1. Al2 Eu1 Pd1 Pt1 (P4/nmm, tetragonal): r2SCAN meta-GGA energy above hull 0.0 meV/atom, cohesive energy 4.83 eV/atom, states at Fermi level 0.71 per eV per atom, unenhanced Sommerfeld coefficient 8.35 mJ/(mol K²), density 8.77 g/cm³, formation energy with spin-orbit coupling -0.998 eV/atom
2. La2Ga2Si (C2/m): r2SCAN meta-GGA energy above hull 60 meV/atom, cohesive energy 4.40 eV/atom, states at Fermi level 0.60 per eV per atom, unenhanced Sommerfeld coefficient 7.05 mJ/(mol K²), density 5.94 g/cm³
3. Ge2 Rh1 Tb1 (Immm, orthorhombic): r2SCAN meta-GGA energy above hull 0.0 meV/atom, states at Fermi level 0.25 per eV per atom, unenhanced Sommerfeld coefficient 2.36 mJ/(mol K²), density 8.97 g/cm³
4. C1 Sb2 Y4 (I4/mmm, tetragonal): r2SCAN+rVV10 energy above hull 30 meV/atom, cohesive energy 5.36 eV/atom, states at Fermi level 0.71 per eV per atom, unenhanced Sommerfeld coefficient 11.69 mJ/(mol K²), density 5.71 g/cm³, formation energy with spin-orbit coupling -0.980 eV/atom
5. Pd1 Rh2 Zn9 (P4/mmm, tetragonal): r2SCAN meta-GGA energy above hull 24 meV/atom, cohesive energy 2.71 eV/atom, states at Fermi level 0.35 per eV per atom, unenhanced Sommerfeld coefficient 9.8 mJ/(mol K²), density 9.17 g/cm³
6. Pd8 Pt1 Zn2 (C2/m, monoclinic): r2SCAN meta-GGA energy above hull 13 meV/atom, cohesive energy 4.03 eV/atom, states at Fermi level 1.08 per eV per atom, unenhanced Sommerfeld coefficient 27.9 mJ/(mol K²), density 12.13 g/cm³, formation energy with spin-orbit coupling -0.261 eV/atom
7. Hf3TiC2Sb2 (P3m1): r2SCAN meta-GGA energy above hull 36 meV/atom, cohesive energy 6.32 eV/atom, states at Fermi level 0.49 per eV per atom, unenhanced Sommerfeld coefficient 9.28 mJ/(mol K²), density 10.55 g/cm³, formation energy with spin-orbit coupling -0.805 eV/atom
8. Fe1 In1 Rh2 (Fm-3m, cubic): r2SCAN meta-GGA energy above hull 18 meV/atom, cohesive energy 4.84 eV/atom, states at Fermi level 1.02 per eV per atom, unenhanced Sommerfeld coefficient 9.60 mJ/(mol K²), density 10.46 g/cm³
9. Sr2Ir3CuGa4 (P-4m2): r2SCAN meta-GGA energy above hull 50 meV/atom, cohesive energy 4.57 eV/atom, states at Fermi level 0.44 per eV per atom, unenhanced Sommerfeld coefficient 10.4 mJ/(mol K²), density 9.58 g/cm³, formation energy with spin-orbit coupling -0.528 eV/atom
10. Ba1 Mo2 O12 P3 (R-3c, rhombohedral): r2SCAN meta-GGA energy above hull 11 meV/atom, cohesive energy 5.63 eV/atom, states at Fermi level 0.31 per eV per atom, unenhanced Sommerfeld coefficient 13.3 mJ/(mol K²), density 3.99 g/cm³
11. Cr1 Te8 Ti3 (R-3m, rhombohedral): r2SCAN+rVV10 energy above hull 14 meV/atom, cohesive energy 3.92 eV/atom, states at Fermi level 0.29 per eV per atom, unenhanced Sommerfeld coefficient 8.2 mJ/(mol K²), density 6.03 g/cm³, formation energy with spin-orbit coupling -0.703 eV/atom
12. Ir5 Mn1 Ti4 (P4/mmm, tetragonal): r2SCAN meta-GGA energy above hull 55 meV/atom, cohesive energy 6.59 eV/atom, states at Fermi level 0.74 per eV per atom, unenhanced Sommerfeld coefficient 17.5 mJ/(mol K²), density 13.54 g/cm³, formation energy with spin-orbit coupling -0.821 eV/atom
13. Ce1 H2 Pt1 Sn1 (P6_3/mmc, hexagonal): r2SCAN meta-GGA energy above hull 0.0 meV/atom, cohesive energy 4.30 eV/atom, states at Fermi level 0.35 per eV per atom, unenhanced Sommerfeld coefficient 4.15 mJ/(mol K²), density 9.71 g/cm³, formation energy with spin-orbit coupling -0.781 eV/atom
14. Nb1 Rh6 Sn1 (P4/mmm, tetragonal): r2SCAN meta-GGA energy above hull 0.0 meV/atom, cohesive energy 5.75 eV/atom, states at Fermi level 0.54 per eV per atom, unenhanced Sommerfeld coefficient 10.08 mJ/(mol K²), density 11.64 g/cm³, formation energy with spin-orbit coupling -0.451 eV/atom
15. Ta2VSi2 (P4/mbm): r2SCAN meta-GGA energy above hull 67 meV/atom, cohesive energy 6.58 eV/atom, states at Fermi level 0.41 per eV per atom, unenhanced Sommerfeld coefficient 4.90 mJ/(mol K²), density 10.5 g/cm³, formation energy with spin-orbit coupling -0.592 eV/atom
16. Y6Au5Ga (Immm): r2SCAN meta-GGA energy above hull 54 meV/atom, cohesive energy 4.59 eV/atom, states at Fermi level 0.51 per eV per atom, unenhanced Sommerfeld coefficient 14.5 mJ/(mol K²), density 9.52 g/cm³, formation energy with spin-orbit coupling -0.893 eV/atom
17. Co1 Ni1 Sn6 (C2/m, monoclinic): r2SCAN meta-GGA energy above hull 93 meV/atom, cohesive energy 3.58 eV/atom, states at Fermi level 0.33 per eV per atom, unenhanced Sommerfeld coefficient 6.32 mJ/(mol K²), density 7.81 g/cm³, formation energy with spin-orbit coupling 0.044 eV/atom
18. Cu4 Ga1 Sr2 Zn3 (P-4m2, tetragonal): r2SCAN meta-GGA energy above hull 65 meV/atom, cohesive energy 2.81 eV/atom, states at Fermi level 0.43 per eV per atom, unenhanced Sommerfeld coefficient 10.2 mJ/(mol K²), density 6.18 g/cm³
19. ordered Zr0.75Ti0.25Al2 (R3m, rhombohedral): r2SCAN meta-GGA energy above hull 28 meV/atom, cohesive energy 4.75 eV/atom, states at Fermi level 0.21 per eV per atom, unenhanced Sommerfeld coefficient 1.47 mJ/(mol K²), density 4.33 g/cm³
20. Hf4ZrCo5 (P4/mmm): r2SCAN meta-GGA energy above hull 1 meV/atom, cohesive energy 5.87 eV/atom, states at Fermi level 0.42 per eV per atom, unenhanced Sommerfeld coefficient 9.9 mJ/(mol K²), density 11.39 g/cm³, formation energy with spin-orbit coupling -0.401 eV/atom
21. Al2 Ba1 Si2 (Pnma, orthorhombic): r2SCAN meta-GGA energy above hull 0.0 meV/atom, cohesive energy 4.08 eV/atom, states at Fermi level 0.07 per eV per atom, unenhanced Sommerfeld coefficient 0.85 mJ/(mol K²), density 3.51 g/cm³
22. Sc3 Si4 Y2 (P2_1/c, monoclinic): r2SCAN meta-GGA energy above hull 0.0 meV/atom, cohesive energy 5.22 eV/atom, states at Fermi level 0.76 per eV per atom, unenhanced Sommerfeld coefficient 16.11 mJ/(mol K²), density 3.84 g/cm³
23. Au7 Ca1 Ga2 Sn2 (Cmmm, orthorhombic): r2SCAN meta-GGA energy above hull 122 meV/atom, cohesive energy 3.41 eV/atom, states at Fermi level 0.29 per eV per atom, unenhanced Sommerfeld coefficient 8.2 mJ/(mol K²), density 12.33 g/cm³, formation energy with spin-orbit coupling -0.213 eV/atom
24. Ca3Mg2Zn7 (R-3m): r2SCAN meta-GGA energy above hull 24 meV/atom, cohesive energy 1.91 eV/atom, states at Fermi level 0.43 per eV per atom, unenhanced Sommerfeld coefficient 12.2 mJ/(mol K²), density 4.40 g/cm³